Calculated properties

We ran r²SCAN on Sr5P2O2 (Ima2) and found that its conventional cell volume (36 atoms) is 935.6 Å³ and its volume per atom is 25.99 Å³. When LaFBrI (R3m) is calculated with r2SCAN+D3(BJ), the conventional cell volume (hexagonal axes, Z = 3) is 350.6 Å³. We ran r2SCAN+SOC on PtLi2Cu4 intermetallic (I4/mmm) and found that its conventional cell volume (Z = 2) is 189.1 Å³. We ran SG4 on TaTi5In2 (I4/mmm) and found that its conventional cell volume is 284.0 Å³ and its number of formula units Z is 2. We ran GGA-PBEsol on Ni5Al7 intermetallic (Amm2) and found that its conventional cell volume is 307.1 Å³, its number of atoms in the cell is 24 and its volume per atom is 12.80 Å³. We ran PET-OMat-S (machine-learned potential) on MnCoNi2 (P4/mmm) and found that its conventional cell volume (4 atoms) is 44.85 Å³. When La3Ga3Al8 intermetallic (Immm) is calculated with r²SCAN, the conventional cell volume (28 atoms) is 588.8 Å³. We ran r²SCAN on the sodium lithium cadmium chloride Na3Li3CdCl8 (R-3m) and found that its conventional cell volume (hexagonal axes) is 941.4 Å³ and its number of formula units Z is 3. We ran r²SCAN on Ag3BiF8 (P2) and found that its conventional cell volume (Z = 1) is 222.6 Å³. We ran r2SCAN+D4 on Ra4SO3 (C2/m) and found that its conventional cell volume (16 atoms) is 433.4 Å³. We ran GGA-PBEsol on WRh intermetallic (Pmma) and found that its conventional cell volume (4 atoms) is 57.76 Å³ and its volume per atom is 14.44 Å³. When BiSbSeTe2 (P2/m) is calculated with MACE-MPA-0+D3(BJ) (machine-learned potential), the conventional cell volume is 311.1 Å³ and the number of formula units Z is 2. When the bismuth scandium selenide BiScSe3 (R3m) is calculated with vdW-DF-cx, the conventional cell volume (hexagonal axes, 15 atoms) is 387.4 Å³ and the volume per atom is 25.83 Å³. We ran r2SCAN+rVV10 on the bismuth telluride Bi2Te3 (R3m) and found that its conventional cell volume (hexagonal axes) is 531.6 Å³ and its number of atoms in the cell is 15. When Ti3Se (I-4) is calculated with r²SCAN, the conventional cell volume is 519.4 Å³, the number of atoms in the cell is 32 and the volume per atom is 16.23 Å³. When the gold tin fluoride Au2SnF8 (P-1) is calculated with r2SCAN+rVV10, the conventional cell volume (Z = 1) is 156.6 Å³. We ran r²SCAN on Li2Rh2PdZn intermetallic (P-6m2) and found that its conventional cell volume is 81.00 Å³ and its number of formula units Z is 1. We ran SevenNet-l3i5 (machine-learned potential) on W3MoO12 (I4mm) and found that its conventional cell volume (32 atoms) is 464.0 Å³. We ran GGA-PBEsol on the niobium titanium germanide NbTiGe2 (Pmmm) and found that its conventional cell volume (Z = 1) is 64.04 Å³ and its volume per atom is 16.01 Å³. We ran r²SCAN on the barium aluminum oxide BaAl2O4 (Pmmn) and found that its conventional cell volume (28 atoms) is 348.6 Å³. When Nb2RuCu (P4/mmm) is calculated with GGA-PBEsol, the conventional cell volume is 59.41 Å³ and the number of atoms in the cell is 4. We ran r²SCAN on NaBa11Nd6Zn36 (Imm2) and found that its conventional cell volume (Z = 2) is 2685 Å³ and its volume per atom is 24.86 Å³. When the potassium lithium tantalum telluride KLiTa4Te3 (P4/mmm) is calculated with r²SCAN, the conventional cell volume is 887.8 Å³ and the number of atoms in the cell is 36. When the thallium indium gallium iodide TlIn2Ga3I6 (C2/m) is calculated with r2SCAN+rVV10, the conventional cell volume (Z = 2) is 901.4 Å³ and the volume per atom is 37.56 Å³. When CoW intermetallic (Pm-3m) is calculated with r²SCAN (remark: not the ground state), the conventional cell volume is 26.98 Å³ and the number of atoms in the cell is 2. When the barium lanthanum neodymium nitride Ba2LaNdN2 (P4mm) is calculated with GGA-PBEsol, the conventional cell volume is 189.4 Å³, the number of atoms in the cell is 6 and the volume per atom is 31.57 Å³. We ran GGA-PBEsol on the lanthanum cobalt germanide LaCoGe3 (I4mm) and found that its conventional cell volume is 181.0 Å³, its number of formula units Z is 2 and its volume per atom is 18.10 Å³. When Ba2Cu intermetallic (I4/mmm) is calculated with r²SCAN, the conventional cell volume (Z = 2) is 241.7 Å³. We ran r2SCAN+D3(BJ) on C8H4N2S2 (P21/c) and found that its conventional cell volume (Z = 2) is 368.3 Å³ and its volume per atom is 11.51 Å³. We ran GGA-PBEsol on Al5B2P2As5 (R3m) and found that its conventional cell volume (hexagonal axes) is 817.9 Å³ and its number of atoms in the cell is 42. We ran r²SCAN on PdPtAgIn (Pmmm) and found that its conventional cell volume is 66.52 Å³ and its number of formula units Z is 1. When defect chalcopyrite CdIn2Te4 is calculated with PBEsol+D3(BJ), the conventional cell volume is 453.4 Å³ and the number of formula units Z is 2.